Calculated properties

With r2SCAN + SOC, we obtain for electron carriers in Al₂AsP [P4̄m2] a Seebeck coefficient (1e+18 cm⁻³ doping, 300 K) of -345 μV K⁻¹, a Seebeck coefficient (1e+19 cm⁻³ doping, 300 K) of -162 μV K⁻¹ and a Seebeck coefficient (1e+20 cm⁻³ doping, 300 K) of -56 μV K⁻¹.
With r2SCAN + SOC, we obtain for electron carriers in Ag₂Sc₂HfS₆ [P3̄1m] (remark: The undoped crystal's own electrons and holes change the coefficient by 10 μV/K or more up to 10¹⁸ per cm³ at 900 K, and the second set's often at heavier doping and lower temperature too. Those values hang on the gap, and on giving electrons and holes the same relaxation time. r2SCAN usually makes a gap too narrow. HSE06 gives these bands a gap of 1.82 eV) a Seebeck coefficient (1e+18 cm⁻³ doping, 300 K) of -554 μV K⁻¹, a Seebeck coefficient (1e+19 cm⁻³ doping, 300 K) of -357 μV K⁻¹, a Seebeck coefficient (1e+20 cm⁻³ doping, 300 K) of -175 μV K⁻¹ and a Seebeck coefficient (1e+21 cm⁻³ doping, 300 K) of -52 μV K⁻¹.
With r2SCAN + SOC, we obtain for electrons in AgBiS2 [R-3m] (remark: The undoped crystal's own electrons and holes change the coefficient by 10 μV/K or more up to 10¹⁹ per cm³ at 600 K and up to 10²⁰ at 900 K, and the second set's often at heavier doping and lower temperature too. Those values, of which some even have their sign reversed, hang on the gap, and on giving electrons and holes the same relaxation time. r2SCAN usually makes a gap too narrow. HSE06 gives these bands a gap of 0.67 eV) a Seebeck coefficient (1e+18 cm⁻³ doping, 300 K) of -403 μV K⁻¹, a Seebeck coefficient (1e+19 cm⁻³ doping, 300 K) of -224 μV K⁻¹, a Seebeck coefficient (1e+20 cm⁻³ doping, 300 K) of -87 μV K⁻¹ and a Seebeck coefficient (1e+21 cm⁻³ doping, 300 K) of -34 μV K⁻¹.
Calculations on free holes in GaNbO₄ [P2/c] with HSE06 + SOC yield a Seebeck coefficient (1e+18 cm⁻³ doping, 300 K) of 738 μV K⁻¹, a Seebeck coefficient (1e+19 cm⁻³ doping, 300 K) of 540 μV K⁻¹, a Seebeck coefficient (1e+20 cm⁻³ doping, 300 K) of 344 μV K⁻¹ and a Seebeck coefficient (1e+21 cm⁻³ doping, 300 K) of 164 μV K⁻¹.